r2SCAN+rVV10 predicts that AgIn₃P₂Se₂ in No. 115 has a volume of the conventional unit cell (8 atoms) of 212.2 Å³.

r2SCAN+rVV10 predicts that Li₂SnTeO₆ in No. 34 has a volume of the conventional unit cell (20 atoms) of 216.0 Å³.

HSE12s predicts that Pd₂PtSn in No. 123 has a volume of the conventional unit cell of 63.75 Å³, a number of atoms in the cell of 4 and a volume per atom of 15.94 Å³.

SevenNet-0 (machine-learned potential) predicts that Ba2Au2Sn in Immm has a volume of the conventional unit cell of 316.7 Å³ and a number of formula units Z of 2.